First-principles data

crystal & space group & system & method & remark & result \\
\hline
BaNd2CoO5 & Immm & - & r²SCAN+U shifted to the HSE06 gap & 4f levels left out & E_onset (direct absorption, α = 1/μm) 3.78 eV; computed blueshift of the absorption onset from the bandgap 0.75 eV; E_onset (direct absorption, α = 10/μm) 5.04 eV; direct-transition absorption coefficient α(589 nm) 0.00 per μm; ideal PCE at 0.5 μm absorber thickness (direct transitions only) 0.7 % \\
trigonal GdNiBr & P3̄m1 & - & r²SCAN+rVV10 & - & mean atomic volume 24 Å^3/atom \\
monoclinic SrPt₃Ga₆ & P2₁/m & - & r2SCAN & - & plasma energy 3.97 eV; rms Fermi velocity ⟨v_F²⟩^(1/2) 5.38 ×10⁵ m/s; ρλ 17.9 ×10⁻¹⁶ Ω m²; smallest intraband plasma frequency 2.77 eV; highest plasma frequency ωp in any direction 5.26 eV; product of bulk resistivity and mean free path (ρ0λ) along the optimal axis 10.5 ×10⁻¹⁶ Ω m² \\
Na3NiF6 & P21/c & - & r²SCAN+U & - & ρ_calc 3.34 g cm⁻³ \\
beta-Si3N4 & P63/m & P on Si's site next to a vacancy of Si & HSE06 & the host may rearrange around P_Si–v_Si(0); the host may rearrange around P_Si–v_Si(-1); P_Si–v_Si can rearrange into a lower defect & (0/-) level relative to the valence band maximum 1.26 eV; (0/-) level's depth below the conduction band minimum 4.52 eV \\
orthorhombic Ca₄Zn₃CdSi₄ & Imm2 & - & PBEsol & - & bulk modulus B0 56 GPa \\
tetragonal TaCoAl₂ & P4/mmm & - & r2SCAN & - & ρλ along the worst axis 28.6 ×10⁻¹⁶ Ω m² \\
cubic HfCuZn₂ & F4̄3m & - & r2SCAN & - & Hf 5d partial density of states at the Fermi level per eV per Hf atom 0.70; Cu 3d partial density of states at the Fermi level per eV per Cu atom 0.091; Zn 3d partial density of states at the Fermi level per eV per Zn atom 0.012 \\